Computed values

r2SCAN predicts that CaFeB14 (space group Imma) has an energy above the convex hull of 53 meV/atom, a cohesive energy of 6.03 eV/atom and a ρ of 3.22 g/cm3.

r2SCAN predicts that AgLa₂Pd₃Si₄ (space group P4̄m2, #115) (remark: metallic, and in good metals electrons carry most of the heat) has a ratio of bulk modulus to shear modulus of 2.14, a v_l of 5.23 km s⁻¹, a shear sound velocity of 2.81 km s⁻¹, an average speed of sound of 3.13 km s⁻¹, a θ_D of 352 K and a minimum lattice thermal conductivity κ_min of 0.86 W m⁻¹ K⁻¹.

PBEsol gives O₈SnTi₃ (space group Immm, #71) (remark: doubtful: the cell and its end members may not have kept one structure) a TiO₂–SnO₂ mixing energy (P42/mnm endmembers as reference) of 28.54 meV/atom.

r2SCAN predicts that the (201) face of O₂Sr (space group Pnma, #62) (O-terminated, with Sr beneath) has a surface energy of 0.48 J/m2.

r2SCAN gives a neutral missing molybdenum atom (VMo) in Cr3Si-type AlMo₃ (Mo-rich) an E_f of 3.54 eV.

PBEsol+DMFT gives Ni8Al3C (space group P422) a maximum long-time d-shell magnetic moment in the paramagnetic phase of 0.083 μB, a largest instantaneous d-shell moment m_inst of 0.989 μB and a quasiparticle mass renormalisation of 1.411.

HSE06 predicts that the Se 3d5/2 core level of 1T-Se₂Zr has an electron binding energy with the valence band edge E_v taken as zero of 52.47 eV.

r2SCAN gives DyPd2Ga (space group Pnma) a CIELAB lightness L* of 77, a CIELAB a* (+ red, − green) of 3, a colour coordinate b* of 2 and a CIE 1976 a,b chroma of 4.

r2SCAN predicts that MgYZn (space group P6̄2m, #189) has a ħω_p (intraband, unscreened) of 3.48 eV, a minimum unscreened plasma energy over polarizations of 2.59 eV, a lowest plasmon frequency of 3.87 eV, a width of the transparency window above the plasmon of 0.00 eV, a negative of the ratio of the real to the imaginary part of the permittivity at 633 nm of 0.77 and a solar absorptivity of the opaque material of 35 %.

r2SCAN+rVV10 predicts that Cl₉Cs₅Nb₂S₄ (space group Immm, #71) has an electron effective mass along a of 1.9 m_e.

rev-vdW-DF2 predicts that BrI₃Sn (space group Pmn2₁, #31) has an average volume per atom of 43.5 Å³ per atom.

r2SCAN gives Pd8Sn2B (space group Immm) a Fermi-level DOS including spin-orbit effects of 0.36 per eV per atom.

r2SCAN gives K2Ca(CO3)2 (space group R-3m) (at 300 K) an isochoric heat capacity per unit volume of 2.06 MJ/(m³ K).

PBEsol gives GdInNi (space group P6̄2m, #189) a minority-spin electron-phonon coupling constant λ of 0.47 and a λ_tr (minority spin) of 0.49.

HSE06 gives N on O's site next to a vacancy of O in alpha-quartz GeO2 (space group P3121) (remark: N_O–v_O(-1) has rearranged away from the named sites; shallow levels aren't counted) a min. stable charge state of -1 e.

r2SCAN+rVV10 predicts that Y2Te3 (space group C2/m) has a K_0 of 37 GPa.